[PBEsol+DMFT] VZnGa in P63/mmc: electronic specific-heat coefficient γ = 29.076 mJ/(mol K²)
[r²SCAN] SrZr5N7 in Cmcm: E_hull = 0.0 meV/atom, cohesive energy (E_coh) = 6.70 eV/atom, density of states at the Fermi level = 0.13 per eV per atom, bare electronic specific heat coefficient γ = 3.9 mJ/(mol K²), crystallographic density Dx = 6.19 g cm⁻³
[r²SCAN] Y10Ge3As3 in P-62m: E_hull = 49 meV/atom, cohesive energy (E_coh) = 4.94 eV/atom, density of states at the Fermi level = 0.57 per eV per atom, bare electronic specific heat coefficient γ = 21.3 mJ/(mol K²), crystallographic density Dx = 5.62 g cm⁻³
[r²SCAN] Mn₆Ni₁₆Si₇ in Fm3̄m: vibrational entropy S_vib at T = 50 K = 35 J/(mol K), vibrational entropy S_vib at T = 100 K = 188 J/(mol K), vibrational entropy S_vib at T = 200 K = 510 J/(mol K), vibrational entropy S_vib at T = 298 K = 754 J/(mol K), vibrational entropy S_vib at T = 600 K = 1230 J/(mol K), vibrational entropy S_vib at T = 1000 K = 1592 J/(mol K)